Computed values

hexagonal TaPd6Tl (space group P-6m2) by PBE → unit cell volume (Z = 1) 129.8 Å³
orthorhombic ScAlTa2O8 (space group Cmmm) by MS1 → cell volume (24 atoms) 268.9 Å³, volume per atom 11.20 Å³